- rhombohedral BaTiO3 (R3m, rhombohedral), O 1s level, reference: IrO2, in space group 136: r²SCAN EB referred to the valence-band maximum (VBM) 527.58 eV, shift in binding energy -2.42 eV, core-level shift in the initial-state approximation -3.53 eV, core-level shift due to final-state effects 1.11 eV
- SrZrO3 (P4/mbm), Sr 3d core level, reference: strontium, in space group 225: r²SCAN EB referred to the valence-band maximum (VBM) 131.67 eV, shift in binding energy -2.53 eV, core-level shift in the initial-state approximation -4.21 eV, core-level shift due to final-state effects 1.68 eV